Calculated properties

With PET-OMat-S (machine-learned potential), we obtain for InGa7Se8 (P-42m, tetragonal) a unit cell volume (16 atoms) of 398.7 Å³.
With DFT (PBEsol), we obtain for Sr4BiBr5 (C2/m) a volume of the conventional unit cell (Z = 2) of 752.9 Å³.
Calculations on Hf3ZrC4 (P4/mmm, tetragonal) with HSE06 hybrid DFT yield a conventional cell volume of 100.8 Å³, a number of formula units Z of 1 and a volume per atom of 12.60 Å³.
Calculations on PbF3 (Fm-3m, cubic) with PET-MAD-S 1.6 (machine-learned potential) yield a volume of the unit cell (Z = 8) of 738.2 Å³.
With DFT (PBEsol), we obtain for C15 ZrMo2 a unit cell volume of 427.0 Å³ and a number of atoms in the cell of 24.
With r2SCAN meta-GGA, we obtain for Zr6As2N (C2/m, monoclinic) a unit cell volume of 335.0 Å³, a number of formula units Z of 2 and a volume per atom of 18.61 Å³.
With GFN1-xTB (tight binding), we obtain for Al6P2As3Sb (P-4m2, tetragonal) a unit-cell volume of 264.7 Å³ and a number of atoms in the cell of 12.
With r2SCAN+rVV10, we obtain for VNiSi3 (Cmmm, orthorhombic) a cell volume of 281.5 Å³, a number of formula units Z of 4 and a volume per atom of 14.08 Å³.
With r2SCAN meta-GGA, we obtain for LaAu3Al3 (Pmmn, orthorhombic) a volume of the unit cell (14 atoms) of 272.3 Å³ and a volume per atom of 19.45 Å³.
With r2SCAN meta-GGA, we obtain for Cs2NaAlSb2 (Ibam, orthorhombic) a volume of the conventional unit cell (Z = 4) of 899.5 Å³.
Calculations on Ca2LuRuO6 (C2/m) with DFT (PBEsol) yield a unit cell volume (Z = 2) of 249.5 Å³.
With TM, we obtain for NaVTe3 (C222_1, orthorhombic) a cell volume V of 565.3 Å³ and a number of formula units Z of 4.